compound & space group & method & result \\
\hline
Sc2HfIr3 & P4/mmm & r2SCAN meta-GGA & energy above hull (E$_{hull}$) 17 meV/atom; E$_{coh}$ 7.05 eV atom⁻¹; density of states at the Fermi level 0.31 per eV per atom; bare linear specific-heat coefficient γ$_{b}$ 4.38 mJ/(mol K²); ρ 13.82 g cm⁻³; SOC-corrected formation energy -1.069 eV atom⁻¹ \\
Cu$_{2}$Au$_{3}$Ge & P4/mmm & r2SCAN meta-GGA & energy above hull (E$_{hull}$) 105 meV/atom; E$_{coh}$ 3.59 eV atom⁻¹; density of states at the Fermi level 0.27 per eV per atom; bare linear specific-heat coefficient γ$_{b}$ 3.78 mJ/(mol K²); ρ 13.88 g cm⁻³; SOC-corrected formation energy 0.058 eV atom⁻¹ \\
Mo$_{2}$CrFe$_{3}$ & R$\bar{3}$m & r2SCAN meta-GGA & energy above hull (E$_{hull}$) 199 meV/atom; E$_{coh}$ 4.59 eV atom⁻¹; density of states at the Fermi level 1.17 per eV per atom; bare linear specific-heat coefficient γ$_{b}$ 16.56 mJ/(mol K²); ρ 8.85 g cm⁻³ \\
TiNb$_{3}$Co$_{8}$Al$_{4}$ & Pm$\bar{3}$m & PBEsol+DMFT & electronic specific-heat coefficient γ 100.43 mJ/(mol K²) \\